Calculated properties

La4O4Se3 in Amm2, electrons | r2SCAN+SOC | Seebeck coefficient S at T = 600 K and doping concentration 1e+18 cm⁻³: -597 uV/K | Seebeck coefficient S at T = 600 K and doping concentration 1e+19 cm⁻³: -400 uV/K | Seebeck coefficient S at T = 600 K and doping concentration 1e+20 cm⁻³: -218 uV/K | Seebeck coefficient S at T = 600 K and doping concentration 1e+21 cm⁻³: -74 uV/K
tetragonal Ca5Ge3 in I4/mcm, no. 140, hole-type charge carriers | r2SCAN+SOC (remark: The undoped crystal's own electrons and holes change the coefficient by 10 μV/K or more up to 10²¹ per cm³ at 300 K, up to 10²¹ at 600 K and up to 10²¹ at 900 K, and the second set's often at heavier doping and lower temperature too. Those values, of which some even have their sign reversed, hang on the overlap, and on giving electrons and holes the same relaxation time. r2SCAN can close a real gap. HSE06 gives these bands no gap) | Seebeck coefficient S at T = 600 K and doping concentration 1e+18 cm⁻³: -31 uV/K | Seebeck coefficient S at T = 600 K and doping concentration 1e+19 cm⁻³: -31 uV/K | Seebeck coefficient S at T = 600 K and doping concentration 1e+20 cm⁻³: -23 uV/K | Seebeck coefficient S at T = 600 K and doping concentration 1e+21 cm⁻³: 36 uV/K
orthorhombic BaPtS2 in Cmcm, no. 63, mobile electrons | r2SCAN+SOC (remark: The undoped crystal's own electrons and holes change the coefficient by 10 μV/K or more up to 10¹⁸ per cm³ at 300 K, up to 10²⁰ at 600 K and up to 10²⁰ at 900 K, and the second set's often at heavier doping and lower temperature too. Those values hang on the gap, and on giving electrons and holes the same relaxation time. r2SCAN usually makes a gap too narrow. HSE06 gives these bands a gap of 0.92 eV) | Seebeck coefficient S at T = 600 K and doping concentration 1e+18 cm⁻³: -28 uV/K | Seebeck coefficient S at T = 600 K and doping concentration 1e+19 cm⁻³: -88 uV/K | Seebeck coefficient S at T = 600 K and doping concentration 1e+20 cm⁻³: -248 uV/K | Seebeck coefficient S at T = 600 K and doping concentration 1e+21 cm⁻³: -117 uV/K
triclinic N2O4 in P-1, no. 2, mobile electrons | r2SCAN+SOC | Seebeck coefficient S at T = 600 K and doping concentration 1e+18 cm⁻³: -770 uV/K | Seebeck coefficient S at T = 600 K and doping concentration 1e+19 cm⁻³: -571 uV/K | Seebeck coefficient S at T = 600 K and doping concentration 1e+20 cm⁻³: -374 uV/K | Seebeck coefficient S at T = 600 K and doping concentration 1e+21 cm⁻³: -181 uV/K
orthorhombic NaGe2N3 in Cmc21, no. 36, mobile electrons | r2SCAN+SOC | Seebeck coefficient S at T = 600 K and doping concentration 1e+18 cm⁻³: -421 uV/K | Seebeck coefficient S at T = 600 K and doping concentration 1e+19 cm⁻³: -230 uV/K | Seebeck coefficient S at T = 600 K and doping concentration 1e+20 cm⁻³: -80 uV/K
orthorhombic Sc3VO7 in C2221, no. 20, hole-type charge carriers | r2SCAN+SOC | Seebeck coefficient S at T = 600 K and doping concentration 1e+18 cm⁻³: 702 uV/K | Seebeck coefficient S at T = 600 K and doping concentration 1e+19 cm⁻³: 504 uV/K | Seebeck coefficient S at T = 600 K and doping concentration 1e+20 cm⁻³: 312 uV/K | Seebeck coefficient S at T = 600 K and doping concentration 1e+21 cm⁻³: 154 uV/K
TbRuAsO in P4/nmm, electrons | r2SCAN+SOC (remark: The undoped crystal's own electrons and holes change the coefficient by 10 μV/K or more up to 10²¹ per cm³ at 300 K, up to 10²¹ at 600 K and up to 10²¹ at 900 K, and the second set's often at heavier doping and lower temperature too. Those values, of which some even have their sign reversed, hang on the overlap, and on giving electrons and holes the same relaxation time. r2SCAN can close a real gap. In the DFT code and without spin-orbit coupling, HSE06 gives these bands no gap) | Seebeck coefficient S at T = 600 K and doping concentration 1e+18 cm⁻³: 9 uV/K | Seebeck coefficient S at T = 600 K and doping concentration 1e+19 cm⁻³: 9 uV/K | Seebeck coefficient S at T = 600 K and doping concentration 1e+20 cm⁻³: 9 uV/K | Seebeck coefficient S at T = 600 K and doping concentration 1e+21 cm⁻³: 9 uV/K
tetragonal ZnAl2GeN4 in I-42m, no. 121, mobile electrons | HSE06+SOC | Seebeck coefficient S at T = 600 K and doping concentration 1e+18 cm⁻³: -425 uV/K | Seebeck coefficient S at T = 600 K and doping concentration 1e+19 cm⁻³: -233 uV/K | Seebeck coefficient S at T = 600 K and doping concentration 1e+20 cm⁻³: -83 uV/K
trigonal YbZn2Sb2 in P-3m1, no. 164, mobile electrons | r2SCAN+SOC (remark: The undoped crystal's own electrons and holes change the coefficient by 10 μV/K or more up to 10²⁰ per cm³ at 300 K, up to 10²¹ at 600 K and up to 10²¹ at 900 K, and the second set's often at heavier doping and lower temperature too. Those values hang on the overlap, and on giving electrons and holes the same relaxation time. r2SCAN can close a real gap) | Seebeck coefficient S at T = 600 K and doping concentration 1e+18 cm⁻³: -63 uV/K | Seebeck coefficient S at T = 600 K and doping concentration 1e+19 cm⁻³: -63 uV/K | Seebeck coefficient S at T = 600 K and doping concentration 1e+20 cm⁻³: -62 uV/K | Seebeck coefficient S at T = 600 K and doping concentration 1e+21 cm⁻³: -53 uV/K
hexagonal Ca3(BO3)As in P63/mmc, no. 194, mobile electrons | HSE06+SOC | Seebeck coefficient S at T = 600 K and doping concentration 1e+18 cm⁻³: -454 uV/K | Seebeck coefficient S at T = 600 K and doping concentration 1e+19 cm⁻³: -266 uV/K | Seebeck coefficient S at T = 600 K and doping concentration 1e+20 cm⁻³: -148 uV/K | Seebeck coefficient S at T = 600 K and doping concentration 1e+21 cm⁻³: -98 uV/K
trigonal Ag2TiF6 in P-31m, no. 162, hole-type charge carriers | HSE06+SOC (remark: The holes are so heavy that they may hop rather than move in bands, which the calculation assumes) | Seebeck coefficient S at T = 600 K and doping concentration 1e+18 cm⁻³: 898 uV/K | Seebeck coefficient S at T = 600 K and doping concentration 1e+19 cm⁻³: 700 uV/K | Seebeck coefficient S at T = 600 K and doping concentration 1e+20 cm⁻³: 502 uV/K | Seebeck coefficient S at T = 600 K and doping concentration 1e+21 cm⁻³: 302 uV/K
rhombohedral Sr2O(CN2) in R-3m, no. 166, hole-type charge carriers | r2SCAN+SOC | Seebeck coefficient S at T = 600 K and doping concentration 1e+18 cm⁻³: 760 uV/K | Seebeck coefficient S at T = 600 K and doping concentration 1e+19 cm⁻³: 562 uV/K | Seebeck coefficient S at T = 600 K and doping concentration 1e+20 cm⁻³: 366 uV/K | Seebeck coefficient S at T = 600 K and doping concentration 1e+21 cm⁻³: 188 uV/K